r2SCAN meta-GGA predicts that orthorhombic YAgIn6 (Cmmm) has an average QTAIM atomic volume of Y of 17.7 Å³, an average QTAIM atomic volume of Ag of 23.2 Å³ and an average QTAIM atomic volume of In of 26.0 Å³.
r2SCAN meta-GGA gives orthorhombic Sr2Ag4Al3 (Fmmm) an average QTAIM atomic volume of Sr of 18.8 Å³, an average QTAIM atomic volume of Ag of 25.2 Å³ and an average QTAIM atomic volume of Al of 18.6 Å³.
r2SCAN+rVV10 predicts that monoclinic KAgZnCl4 (P21/m) has an average QTAIM atomic volume of K of 21.2 Å³, an average QTAIM atomic volume of Ag of 20.1 Å³, an average QTAIM atomic volume of Zn of 11.6 Å³ and an average QTAIM atomic volume of Cl of 30.1 Å³.
r2SCAN meta-GGA gives hexagonal Sc6MnSn2 (P-62m) an average QTAIM atomic volume of Sc of 14.4 Å³, an average QTAIM atomic volume of Mn of 38.9 Å³ and an average QTAIM atomic volume of Sn of 40.9 Å³.
r2SCAN meta-GGA gives trigonal SrGa2Ge2 (P-3m1) an average QTAIM atomic volume of Sr of 19.8 Å³, an average QTAIM atomic volume of Ga of 19.3 Å³ and an average QTAIM atomic volume of Ge of 28.8 Å³.
r2SCAN+U gives tetragonal Cs4NaPu3O12 (I4/m) an average QTAIM atomic volume of Cs of 29.5 Å³, an average QTAIM atomic volume of Na of 9.7 Å³, an average QTAIM atomic volume of Pu of 13.8 Å³ and an average QTAIM atomic volume of O of 14.7 Å³.
r2SCAN meta-GGA predicts that monoclinic Sc5PS5 (C2/m) has an average QTAIM atomic volume of Sc of 10.4 Å³, an average QTAIM atomic volume of P of 26.6 Å³ and an average QTAIM atomic volume of S of 26.9 Å³.
r2SCAN meta-GGA predicts that orthorhombic Ti2Ge3Si (Pmma) has an average QTAIM atomic volume of Ti of 10.4 Å³, an average QTAIM atomic volume of Ge of 18.7 Å³ and an average QTAIM atomic volume of Si of 16.6 Å³.
r2SCAN meta-GGA predicts that tetragonal Ti4Rh5In (P4/mmm) has an average QTAIM atomic volume of Ti of 9.4 Å³, an average QTAIM atomic volume of Rh of 19.5 Å³ and an average QTAIM atomic volume of In of 16.3 Å³.
r2SCAN+U gives cubic Cu3WO6 (Pa-3) an average QTAIM atomic volume of Cu of 10.6 Å³, an average QTAIM atomic volume of W of 8.8 Å³ and an average QTAIM atomic volume of O of 12.4 Å³.
r2SCAN+rVV10 gives monoclinic C4H8Cd3N6O10S2 (P21/c) an average QTAIM atomic volume of Cd of 15.4 Å³, an average QTAIM atomic volume of C of 8.8 Å³, an average QTAIM atomic volume of O of 17.0 Å³, an average QTAIM atomic volume of N of 13.2 Å³, an average QTAIM atomic volume of H of 4.2 Å³ and an average QTAIM atomic volume of S of 3.6 Å³.
r2SCAN meta-GGA gives monoclinic Mg5Ni3 (C2/c) an average QTAIM atomic volume of Mg of 6.7 Å³ and an average QTAIM atomic volume of Ni of 31.6 Å³.
r2SCAN meta-GGA predicts that triclinic Nb4Rh5Ir (P-1) has an average QTAIM atomic volume of Nb of 12.9 Å³, an average QTAIM atomic volume of Rh of 16.5 Å³ and an average QTAIM atomic volume of Ir of 18.7 Å³.
r2SCAN+rVV10 predicts that orthorhombic Rb2NiAs2 (Cmcm) has an average QTAIM atomic volume of Rb of 28.5 Å³, an average QTAIM atomic volume of Ni of 15.9 Å³ and an average QTAIM atomic volume of As of 33.9 Å³.
r2SCAN meta-GGA gives monoclinic FePd6Au3 (P21/m) an average QTAIM atomic volume of Fe of 10.5 Å³, an average QTAIM atomic volume of Pd of 15.4 Å³ and an average QTAIM atomic volume of Au of 17.4 Å³.
r2SCAN meta-GGA gives monoclinic Y3Al2Sn4 (C2/m) an average QTAIM atomic volume of Y of 17.4 Å³, an average QTAIM atomic volume of Al of 16.5 Å³ and an average QTAIM atomic volume of Sn of 36.1 Å³.